Computed values

r2SCAN meta-GGA predicts that Ba2Ag2F7 in C2/m has a formation energy of -2.75 eV/atom. r2SCAN meta-GGA predicts that UAsS in P4/nmm, no. 129 has a formation energy of -1.48 eV/atom. r²SCAN+rVV10 gives GeI2Br2 in C2/c, no. 15 a formation energy of -0.48 eV/atom. r²SCAN+rVV10 predicts that C8H5Br3FNO in P-1, no. 2 has a formation energy of -0.18 eV/atom. rVV10 gives ZrPtS2Se2 in P-3m1, no. 164 a formation energy of -1.02 eV/atom. r2SCAN meta-GGA predicts that Y3Mg2 in R-3c, no. 167 has a formation energy of 0.01 eV/atom. DFT (PBEsol) predicts that Sc3ZrSn2 in P-4m2, no. 115 has a formation energy of -0.60 eV/atom. r2SCAN meta-GGA predicts that ScZnSi in Pnma, no. 62 has a formation energy of -0.59 eV/atom. PET-MAD-S 1.6 (machine-learned potential) gives Cd3ZnS3Se in P4/mmm, no. 123 a formation energy of -0.67 eV/atom. r²SCAN+U gives a random alloy of V0.75In1.25O3 in C2/c a formation energy of -2.10 eV/atom. SevenNet-0 (machine-learned potential) predicts that ReRh2 in Cmcm, no. 63 has a formation energy of -0.10 eV/atom. r²SCAN+rVV10 predicts that Sr(NH3)2I2 in C2/m, no. 12 has a formation energy of -0.84 eV/atom. r2SCAN meta-GGA predicts that Y2Ni9In in Cmmm, no. 65 has a formation energy of -0.28 eV/atom. vdW-DF2 predicts that CaMg3Ge8 in R-3m has a formation energy of -0.14 eV/atom. r2SCAN meta-GGA predicts that WTeS in F-43m has a formation energy of -0.44 eV/atom. r2SCAN meta-GGA gives SiC in P3m1 a formation energy of 0.53 eV/atom. Experiment gives SiC (cubic, beta, F-43m) a formation enthalpy of -65.3 kJ/mol, or -0.338 eV/atom (298.15 K).